Simulation summary

Q: What does r²SCAN give for Ru-99 Mossbauer data on Al4Ru5Cr (space group P4/mmm)?
A: The average isomer shift relative to Ru metal is -0.30 mm/s.

Q: What does r²SCAN give for Ru-99 Mossbauer data on Ru6V5Ta (space group Cmmm)?
A: The average isomer shift relative to Ru metal is 0.04 mm/s.

Task: estimate the r²SCAN result for Ru-99 Mossbauer data on Au2Ru3Y8 (space group Cmmm).
Answer: average isomer shift relative to Ru metal 0.07 mm/s

Task: estimate the r²SCAN result for Ru-99 Mossbauer data on Ru5V7 (space group Cmmm).
Answer: average isomer shift relative to Ru metal 0.12 mm/s